Computed values

Task: estimate the MACE-MPA-0 (machine-learned potential) result for WNb3C3 (space group R3m).
Answer: volume of the conventional unit cell (hexagonal axes) 256.8 Å³, number of atoms in the cell 21 and volume per atom 12.23 Å³

Q: What does r2SCAN+rVV10 give for Ta2Ba4K3Cs3O12 (space group F222)?
A: The conventional cell volume is 1880 Å³ and the number of atoms in the cell is 96.

Task: estimate the hybrid DFT (HSE06) result for InLi5O4 (space group Pmmn).
Answer: unit cell volume (20 atoms) 212.0 Å³

Q: What does DFT (r2SCAN) give for Sn2Pt2Lu (space group P63/mmc)?
A: The cell volume V is 220.7 Å³, the number of atoms in the cell is 10 and the volume per atom is 22.07 Å³.

Task: estimate the PBE0 result for half-Heusler SnPtZr.
Answer: volume of the unit cell 257.0 Å³ and number of formula units Z 4

Q: What does DFT (r2SCAN) give for RhZrMg (space group Pnma)?
A: The conventional cell volume (12 atoms) is 217.8 Å³ and the volume per atom is 18.15 Å³.

Q: What does PET-OMAD-S (machine-learned potential) give for AgMgCl3 (space group R-3)?
A: The conventional cell volume (hexagonal axes) is 647.3 Å³, the number of atoms in the cell is 30 and the volume per atom is 21.58 Å³.

Task: estimate the PET-OMAD-S (machine-learned potential) result for Nb2Zr (space group Fmmm).
Answer: unit-cell volume 226.4 Å³, number of formula units Z 4 and volume per atom 18.87 Å³

Q: What does LAK give for AlTa2TiC2 (space group P63/mmc)?
A: The unit-cell volume (Z = 2) is 158.3 Å³ and the volume per atom is 13.20 Å³.

Q: What does DFT (r2SCAN) give for K2BaN4O8 (space group C2/m)?
A: The volume of the conventional unit cell is 1819 Å³ and the number of formula units Z is 8.

Q: What does r2SCAN+rVV10 give for Ir5La7 (space group C2/m)?
A: The unit-cell volume (48 atoms) is 1310 Å³.

Q: What does DFT (r2SCAN) give for zirconium silicon selenide (ZrSiSe) (space group P4/nmm)?
A: The unit cell volume (6 atoms) is 111.7 Å³.